Computed values

When PaOs2 (Cmc2_1) is calculated with r2SCAN, the Fermi velocity is 2.80 10⁵ m/s.